Computed values

Formula & Symmetry & Functional & Result \\
\hline
AgZnGaSe3 & Cm & r2SCAN+rVV10 & elastic constant (C11) 109 GPa; elastic constant (C12) 38.5 GPa; elastic constant (C13) 50.1 GPa; elastic constant (C22) 93.4 GPa; elastic constant (C23) 47.2 GPa; elastic constant (C33) 91.7 GPa \\
Nb3V4Sn2 & P-3m1 & r2SCAN & elastic constant (C11) 259 GPa; elastic constant (C12) 105 GPa; elastic constant (C13) 73.7 GPa; elastic constant (C33) 276 GPa; elastic constant (C44) 62.5 GPa; elastic constant (C14) -19.7 GPa \\
tetragonal Ni$_{5}$AlTe$_{2}$ & I4/mmm, no. 139 & r2SCAN+rVV10 & elastic constant (C11) 129 GPa; elastic constant (C12) 11.5 GPa; elastic constant (C13) 33.6 GPa; elastic constant (C33) 53.5 GPa; elastic constant (C44) 26.6 GPa; elastic constant (C66) 64.3 GPa \\
RbTlPdBr4 & #47 & r2SCAN+rVV10 & elastic constant (C44) 6.7 GPa; elastic constant (C55) 9.6 GPa; elastic constant (C66) 9.1 GPa \\
monoclinic C$_{6}$H$_{6}$AgBF$_{4}$N$_{4}$ & Pc, no. 7 & r2SCAN+rVV10 & elastic constant (C44) 4.0 GPa; elastic constant (C55) 20.2 GPa; elastic constant (C66) 3.1 GPa; elastic constant (C15) -18.5 GPa; elastic constant (C25) 0.4 GPa; elastic constant (C35) -7.1 GPa \\
orthorhombic NiIrO$_{4}$ & Cmmm, no. 65 & r2SCAN+U & elastic constant (C11) 429 GPa; elastic constant (C12) 49.8 GPa; elastic constant (C13) 111 GPa; elastic constant (C22) 294 GPa; elastic constant (C23) 142 GPa; elastic constant (C33) 442 GPa \\
C6H12O14P2Zn & P-1 & r2SCAN+rVV10 & elastic constant (C11) 47.3 GPa; elastic constant (C12) 21.2 GPa; elastic constant (C13) 24.2 GPa; elastic constant (C22) 80.5 GPa; elastic constant (C23) 17.9 GPa; elastic constant (C33) 39.2 GPa \\
Au4Ga2Bi3 & C2/m & r2SCAN & elastic constant (C11) 96.4 GPa; elastic constant (C12) 76.9 GPa; elastic constant (C13) 47.9 GPa; elastic constant (C22) 94.9 GPa; elastic constant (C23) 47.6 GPa; elastic constant (C33) 104 GPa \\
orthorhombic Zr$_{3}$CAs & Cmcm, no. 63 & r2SCAN & elastic constant (C44) 81.9 GPa; elastic constant (C55) 118 GPa; elastic constant (C66) 130 GPa \\
LaMo2SbO9 & C2/c & r2SCAN & elastic constant (C44) 26.9 GPa; elastic constant (C55) 19.7 GPa; elastic constant (C66) 18.6 GPa; elastic constant (C15) -3.8 GPa; elastic constant (C25) 0.7 GPa; elastic constant (C35) -2.2 GPa \\
orthorhombic Sc$_{2}$HfSe$_{4}$ & Cmmm, no. 65 & r2SCAN & elastic constant (C44) 36.6 GPa; elastic constant (C55) 59.9 GPa; elastic constant (C66) 34.2 GPa \\
orthorhombic Fe$_{3}$Cu & Cmmm, no. 65 & r2SCAN & elastic constant (C11) 215 GPa; elastic constant (C12) 165 GPa; elastic constant (C13) 131 GPa; elastic constant (C22) 307 GPa; elastic constant (C23) 57.4 GPa; elastic constant (C33) 309 GPa \\
trigonal Eu$_{2}$I$_{3}$Br & P3m1, no. 156 & r2SCAN+rVV10 & elastic constant (C11) 27.8 GPa; elastic constant (C12) 9.4 GPa; elastic constant (C13) 9.2 GPa; elastic constant (C33) 17.1 GPa; elastic constant (C44) 6.2 GPa; elastic constant (C14) -0.1 GPa \\
MgB2S4O16 & C2/c & r2SCAN & elastic constant (C11) 99.2 GPa; elastic constant (C12) 21.1 GPa; elastic constant (C13) 18.6 GPa; elastic constant (C22) 58.9 GPa; elastic constant (C23) 19.9 GPa; elastic constant (C33) 55.2 GPa \\
tetragonal Au$_{4}$Sb & I4/m, no. 87 & r2SCAN & elastic constant (C11) 130 GPa; elastic constant (C12) 116 GPa; elastic constant (C13) 119 GPa; elastic constant (C33) 140 GPa; elastic constant (C44) 8.7 GPa; elastic constant (C66) 8.8 GPa \\
tetragonal Ti$_{4}$CuAu & P4/mmm, no. 123 & r2SCAN & elastic constant (C11) 221 GPa; elastic constant (C12) 72.1 GPa; elastic constant (C13) 125 GPa; elastic constant (C33) 179 GPa; elastic constant (C44) 95.5 GPa; elastic constant (C66) 43.0 GPa \\
rhombohedral PdRh$_{3}$Te$_{6}$ & R3, no. 146 & r2SCAN & elastic constant (C11) 152 GPa; elastic constant (C12) 80.0 GPa; elastic constant (C13) 82.7 GPa; elastic constant (C33) 103 GPa; elastic constant (C44) 32.3 GPa; elastic constant (C14) 0.1 GPa \\
monoclinic Ca$_{2}$LaNi$_{4}$Al$_{2}$ & C2/m, no. 12 & r2SCAN & elastic constant (C44) 41.1 GPa; elastic constant (C55) 20.5 GPa; elastic constant (C66) 23.9 GPa; elastic constant (C15) -4.1 GPa; elastic constant (C25) -7.5 GPa; elastic constant (C35) 5.1 GPa \\
rhombohedral Hf$_{2}$Mn$_{3}$Ir & R$\bar{3}$m, no. 166 & r2SCAN & elastic constant (C11) 237 GPa; elastic constant (C12) 85.9 GPa; elastic constant (C13) 80.0 GPa; elastic constant (C33) 294 GPa; elastic constant (C44) 103 GPa; elastic constant (C14) 16.9 GPa \\
triclinic C$_{18}$H$_{12}$O$_{14}$Y$_{2}$ & P$\bar{1}$, no. 2 & r2SCAN+rVV10 & elastic constant (C44) 9.7 GPa; elastic constant (C55) 14.1 GPa; elastic constant (C66) 21.9 GPa; elastic constant (C14) 5.9 GPa; elastic constant (C15) -6.7 GPa; elastic constant (C16) -13.9 GPa \\
orthorhombic LaRhO$_{3}$ & Pnma, no. 62 & r2SCAN & elastic constant (C44) 47.4 GPa; elastic constant (C55) 111 GPa; elastic constant (C66) 68.5 GPa \\
tetragonal Ca$_{5}$In$_{2}$Sn & I4/mcm, no. 140 & r2SCAN & elastic constant (C11) 52.3 GPa; elastic constant (C12) 21.3 GPa; elastic constant (C13) 23.2 GPa; elastic constant (C33) 35.4 GPa; elastic constant (C44) 22.6 GPa; elastic constant (C66) 28.0 GPa \\
Cr5O2(PO4)2 & P-1 & r2SCAN+U & elastic constant (C44) 60.1 GPa; elastic constant (C55) 43.4 GPa; elastic constant (C66) 53.1 GPa; elastic constant (C14) -4.3 GPa; elastic constant (C15) -28.4 GPa; elastic constant (C16) 20.8 GPa \\
triclinic Ni$_{10}$Sn$_{5}$P$_{3}$ & P$\bar{1}$, no. 2 & r2SCAN & elastic constant (C24) 3.3 GPa; elastic constant (C25) -0.3 GPa; elastic constant (C26) 7.4 GPa; elastic constant (C34) -0.3 GPa; elastic constant (C35) 3.0 GPa; elastic constant (C36) -6.2 GPa \\
Sc2In4O9 & P-3c1 & r2SCAN & elastic constant (C11) 303 GPa; elastic constant (C12) 158 GPa; elastic constant (C13) 122 GPa; elastic constant (C33) 241 GPa; elastic constant (C44) 71.9 GPa; elastic constant (C14) 7.7 GPa \\
orthorhombic Zr$_{2}$IrPd & Amm2, no. 38 & r2SCAN & elastic constant (C44) 4.1 GPa; elastic constant (C55) 63.9 GPa; elastic constant (C66) 85.8 GPa \\
orthorhombic BaMgAuZn$_{2}$ & Imm2, no. 44 & r2SCAN & elastic constant (C11) 60.5 GPa; elastic constant (C12) 42.0 GPa; elastic constant (C13) 39.8 GPa; elastic constant (C22) 58.5 GPa; elastic constant (C23) 43.1 GPa; elastic constant (C33) 60.7 GPa \\
KYP4O12 & C2/c & r2SCAN & elastic constant (C46) 8.1 GPa \\
triclinic Y$_{3}$AuS$_{6}$ & P$\bar{1}$, no. 2 & r2SCAN & elastic constant (C44) 30.4 GPa; elastic constant (C55) 34.4 GPa; elastic constant (C66) 19.1 GPa; elastic constant (C14) 0.9 GPa; elastic constant (C15) 1.6 GPa; elastic constant (C16) 7.3 GPa \\
triclinic Pd$_{4}$Te$_{3}$Br$_{4}$ & P$\bar{1}$, no. 2 & r2SCAN+rVV10 & elastic constant (C24) -5.3 GPa; elastic constant (C25) -2.9 GPa; elastic constant (C26) 5.8 GPa; elastic constant (C34) -0.7 GPa; elastic constant (C35) -3.1 GPa; elastic constant (C36) 0.5 GPa \\
orthorhombic Sr$_{2}$ZnBiSb & Cmc2$_{1}$, no. 36 & r2SCAN+rVV10 & elastic constant (C11) 83.3 GPa; elastic constant (C12) 29.2 GPa; elastic constant (C13) 26.2 GPa; elastic constant (C22) 62.4 GPa; elastic constant (C23) 24.9 GPa; elastic constant (C33) 35.4 GPa \\
orthorhombic Y$_{6}$AuIn$_{5}$ & Cmmm, no. 65 & r2SCAN & elastic constant (C44) 44.5 GPa; elastic constant (C55) 46.2 GPa; elastic constant (C66) 3.8 GPa \\